crystal & symmetry & method & remark & result \\
\hline
Ta₂Ni₃ & P4/nmm, No. 129 & r2SCAN+rVV10 & - & cell volume 133.2 Å³; number of formula units Z 2 \\
Cs₂KPuCl₆ & P2₁/c, No. 14 & r2SCAN+U & - & cell volume 722.4 Å³; number of formula units Z 2; volume per atom 36.12 Å³ \\
CsNi₂Sb₂ & C2/m, No. 12 & DFT-r2SCAN & - & volume of the conventional unit cell (Z = 2) 274.7 Å³; volume per atom 27.47 Å³ \\
Ca₄Ge₂S₃ & P6₃/mmc, No. 194 & r2SCAN+rVV10 & - & unit cell volume (18 atoms) 416.7 Å³; volume per atom 23.15 Å³ \\
NaTl2InF6 & Fm-3m & DFT-r2SCAN & - & volume of the conventional unit cell 647.2 Å³; number of atoms in the cell 40 \\
zircon-type TmPO₄ & - & BEEF-vdW & - & unit cell volume (Z = 4) 285.8 Å³ \\
AlB2-type VB₂ & P6/mmm, No. 191 & DFT-PBEsol & - & volume of the conventional unit cell (Z = 1) 22.98 Å³ \\
3R-NbS₂ & - & PBE+D3(BJ) & - & unit cell volume (hexagonal axes, Z = 3) 166.1 Å³ \\
Pu₂InGe & P4/mmm, No. 123 & PET-OMat-S (machine-learned potential) & not the ground state & conventional cell volume 94.17 Å³; number of formula units Z 1; volume per atom 23.54 Å³ \\
MnAl6Si2 & P-62m & DFT-r2SCAN & - & unit-cell volume (9 atoms) 136.0 Å³; volume per atom 15.12 Å³ \\
ThHfN₂F₂ & P2₁, No. 4 & DFT-HSE06 & - & unit cell volume 186.6 Å³; number of formula units Z 2 \\
CoFe & Pm3̄m, No. 221 & DFT-PBEsol & - & unit cell volume 21.89 Å³; number of atoms in the cell 2 \\
B₄N₂PAs & P3m1, No. 156 & SevenNet-0 (machine-learned potential) & doubtful: it relaxed to a cell whose proportions differ from the given one's by over 8% & cell volume (Z = 1) 71.90 Å³ \\
Ga₄GeO₄ & Cmc2₁, No. 36 & SevenNet-l3i5 (machine-learned potential) & - & unit-cell volume (Z = 4) 645.6 Å³ \\
TiTaSi₄ & Pmma, No. 51 & SevenNet-0 (machine-learned potential) & - & unit-cell volume 176.7 Å³; number of formula units Z 2 \\
ordered Al₀.₅Ga₀.₅P & P4̄m2, No. 115 & GFN1-xTB (tight binding) & - & unit cell volume 87.69 Å³; number of atoms in the cell 4 \\
MoCoSiGe & Pmm2, No. 25 & PET-OMat-S (machine-learned potential) & - & cell volume V (Z = 3) 159.8 Å³ \\
TlLaTe₂ & Fm3̄m, No. 225 & r2SCAN+rVV10 & - & unit cell volume 501.9 Å³; number of formula units Z 4; volume per atom 31.37 Å³ \\
WSeTe & R3m & PBE+D3(BJ) & - & conventional cell volume (hexagonal axes, Z = 3) 198.6 Å³; volume per atom 22.07 Å³ \\
AlBi₃Mo₄N₁₂ & C2, No. 5 & DFT-PBEsol & - & unit cell volume 571.0 Å³; number of formula units Z 2 \\
Cs₂Au & P3̄m1, No. 164 & r2SCAN+rVV10 & - & cell volume 194.8 Å³; number of formula units Z 1; volume per atom 64.94 Å³ \\
SrScTe₃ & C2/m, No. 12 & DFT-r2SCAN & - & cell volume V (20 atoms) 742.9 Å³ \\
TiRu₃ & Pm3̄m, No. 221 & DFT-HSE06 & - & unit-cell volume 55.02 Å³; number of atoms in the cell 4 \\
W₂Mo₄AlGa & Pmmm, No. 47 & DFT-r2SCAN & - & unit cell volume 121.3 Å³; number of formula units Z 1 \\
Ag₃Pd₂Sn & C2, No. 5 & DFT-HSE06 & - & volume of the unit cell (12 atoms) 206.6 Å³ \\
La₄H₈BrCl₃ & Pm, No. 6 & HSE06+D3 & - & conventional cell volume (16 atoms) 284.1 Å³ \\
KRbLaYS4 & P2/m & DFT-HSE06 & - & conventional cell volume (8 atoms) 227.7 Å³ \\
Ta₃CrMo₂Co₃Pt₃ & P1̄, No. 2 & DFT-HSE06 & doubtful: it relaxed to a cell whose proportions differ from the given one's by over 8% & cell volume V 179.2 Å³; number of atoms in the cell 12 \\
Zn₂AsH & P4/mmm, No. 123 & DFT-PBEsol & - & cell volume V (4 atoms) 55.61 Å³ \\
SbS₂ & C2/m, No. 12 & rev-vdW-DF2 & - & volume of the unit cell (24 atoms) 567.1 Å³ \\
GaAl3P3N & Pmm2 & DFT-PBEsol & - & cell volume V (Z = 1) 138.1 Å³ \\
TiNbRhAu & P4mm, No. 99 & DFT-r2SCAN & - & volume of the unit cell (4 atoms) 64.52 Å³ \\